Computed values

Q: What does r2SCAN+rVV10 give for amorphous aluminum hafnium silicon oxynitride (Hf/(Al+Hf+Si) = 0.24, Si/(Al+Hf+Si) = 0.21, N/(N+O) = 0.28) (remark: a learned potential made the glass)?
A: The phonon entropy at 300 K is 1.78 k_B per atom and the zero-point vibrational energy (ZPVE) is 89.1 meV atom⁻¹.

Task: estimate the r2SCAN+rVV10 result for amorphous silicon aluminum boron oxynitride (Al/(Si+Al+B) = 0.3, B/(Si+Al+B) = 0.05, N/(N+O) = 0.56) (remark: a learned potential made the glass).
Answer: phonon entropy at 300 K 1.37 k_B per atom and zero-point vibrational energy (ZPVE) 106 meV atom⁻¹

Q: What does r2SCAN+rVV10 give for amorphous silicon aluminum oxynitride (Al/(Si+Al) = 0.34, N/(N+O) = 0.45) (remark: a learned potential made the glass)?
A: The phonon entropy at 300 K is 1.43 k_B per atom and the zero-point vibrational energy (ZPVE) is 103 meV atom⁻¹.

Task: estimate the r2SCAN+rVV10 result for amorphous silicon-carbon-hydrogen (29 at.% Si, 42 at.% C and 29 at.% H, 2.321 g/cm3) (remark: a learned potential made the glass).
Answer: phonon entropy at 300 K 0.950 k_B per atom and zero-point vibrational energy (ZPVE) 163 meV atom⁻¹

Task: estimate the r2SCAN+rVV10 result for a-Si$_{0.55}$Ge$_{0.34}$Ca$_{0.11}$O$_{1.89}$ (remark: a learned potential made the glass).
Answer: phonon entropy at 300 K 1.98 k_B per atom and zero-point vibrational energy (ZPVE) 91.9 meV atom⁻¹

Q: What does r2SCAN+rVV10 give for a-As$_{0.13}$Se$_{0.58}$S$_{0.29}$ (remark: a learned potential made the glass)?
A: The phonon entropy at 300 K is 4.91 k_B per atom and the zero-point vibrational energy (ZPVE) is 30.0 meV atom⁻¹.

Q: What does r2SCAN+rVV10 give for a-In$_{0.17}$As$_{0.35}$Se$_{0.48}$ (remark: a learned potential made the glass)?
A: The phonon entropy at 300 K is 4.96 k_B per atom and the zero-point vibrational energy (ZPVE) is 25.4 meV atom⁻¹.

Q: What does r2SCAN+rVV10 give for a-Si$_{0.38}$Al$_{0.33}$Hf$_{0.29}$O$_{1.84}$ (remark: a learned potential made the glass)?
A: The phonon entropy at 300 K is 1.89 k_B per atom and the zero-point vibrational energy (ZPVE) is 89.3 meV atom⁻¹.

Q: What does r2SCAN+rVV10 give for a-Zr$_{0.64}$Ta$_{0.36}$O$_{2.18}$ (remark: a learned potential made the glass)?
A: The phonon entropy at 300 K is 2.32 k_B per atom and the zero-point vibrational energy (ZPVE) is 69.8 meV atom⁻¹.

Q: What does r2SCAN+rVV10 give for a-Hf$_{0.69}$Sc$_{0.16}$Ti$_{0.15}$O$_{1.92}$ (remark: a learned potential made the glass)?
A: The phonon entropy at 300 K is 2.35 k_B per atom and the zero-point vibrational energy (ZPVE) is 69.1 meV atom⁻¹.

Q: What does r2SCAN+rVV10 give for a-Zn$_{0.8}$Al$_{0.15}$In$_{0.05}$O$_{1.1}$ (remark: a learned potential made the glass)?
A: The phonon entropy at 300 K is 2.65 k_B per atom and the zero-point vibrational energy (ZPVE) is 63.2 meV atom⁻¹.

Task: estimate the r2SCAN+rVV10 result for amorphous Sn37In27Si22Ga14 oxide (remark: a learned potential made the glass).
Answer: phonon entropy at 300 K 2.29 k_B per atom and zero-point vibrational energy (ZPVE) 75.5 meV atom⁻¹

Task: estimate the r2SCAN+rVV10 result for a-Ti$_{0.36}$Ge$_{0.31}$Hf$_{0.26}$La$_{0.07}$O$_{1.96}$ (remark: a learned potential made the glass).
Answer: phonon entropy at 300 K 2.27 k_B per atom and zero-point vibrational energy (ZPVE) 73.3 meV atom⁻¹

Task: estimate the r2SCAN+rVV10 result for a-Ge$_{0.26}$Te$_{0.22}$Se$_{0.52}$ (remark: a learned potential made the glass).
Answer: phonon entropy at 300 K 5.10 k_B per atom and zero-point vibrational energy (ZPVE) 26.1 meV atom⁻¹

Task: estimate the r2SCAN+rVV10 result for a-Si$_{0.55}$P$_{0.23}$Al$_{0.22}$O$_{2.01}$ (remark: a learned potential made the glass).
Answer: phonon entropy at 300 K 1.73 k_B per atom and zero-point vibrational energy (ZPVE) 103 meV atom⁻¹

Q: What does r2SCAN+rVV10 give for amorphous carbon-hydrogen (69 at.% C and 31 at.% H, 1.988 g/cm3) (remark: a learned potential made the glass)?
A: The phonon entropy at 300 K is 0.643 k_B per atom and the zero-point vibrational energy (ZPVE) is 212 meV atom⁻¹.

Q: What does r2SCAN+rVV10 give for a-Ge$_{0.18}$S$_{0.82}$ (remark: a learned potential made the glass)?
A: The phonon entropy at 300 K is 3.76 k_B per atom and the zero-point vibrational energy (ZPVE) is 43.4 meV atom⁻¹.

Q: What does r2SCAN+rVV10 give for a-Si$_{0.5}$P$_{0.3}$K$_{0.2}$O$_{1.85}$ (remark: a learned potential made the glass)?
A: The phonon entropy at 300 K is 2.03 k_B per atom and the zero-point vibrational energy (ZPVE) is 98.1 meV atom⁻¹.

Task: estimate the r2SCAN+rVV10 result for amorphous Si73C27 at 2.223 g/cm³ (remark: a learned potential made the glass).
Answer: phonon entropy at 300 K 1.92 k_B per atom and zero-point vibrational energy (ZPVE) 76.3 meV atom⁻¹

Task: estimate the r2SCAN+rVV10 result for a-Sn$_{0.56}$In$_{0.24}$Si$_{0.12}$W$_{0.08}$O$_{1.96}$ (remark: a learned potential made the glass).
Answer: phonon entropy at 300 K 2.39 k_B per atom and zero-point vibrational energy (ZPVE) 72.1 meV atom⁻¹

Task: estimate the r2SCAN+rVV10 result for a-Ta$_{0.5}$Bi$_{0.3}$Ti$_{0.12}$Nb$_{0.08}$O$_{2.14}$ (remark: a learned potential made the glass).
Answer: phonon entropy at 300 K 2.67 k_B per atom and zero-point vibrational energy (ZPVE) 66.5 meV atom⁻¹

Q: What does r2SCAN+rVV10 give for amorphous silicon aluminum boron oxynitride (Al/(Si+Al+B) = 0.23, B/(Si+Al+B) = 0.21, N/(N+O) = 0.4) (remark: a learned potential made the glass)?
A: The phonon entropy at 300 K is 1.40 k_B per atom and the zero-point vibrational energy (ZPVE) is 110 meV atom⁻¹.

Task: estimate the r2SCAN+rVV10 result for amorphous As28Se72 (remark: a learned potential made the glass).
Answer: phonon entropy at 300 K 5.17 k_B per atom and zero-point vibrational energy (ZPVE) 25.4 meV atom⁻¹

Task: estimate the r2SCAN+rVV10 result for a-In$_{0.5}$Ge$_{0.3}$Si$_{0.2}$O$_{1.75}$ (remark: a learned potential made the glass).
Answer: phonon entropy at 300 K 2.33 k_B per atom and zero-point vibrational energy (ZPVE) 75.9 meV atom⁻¹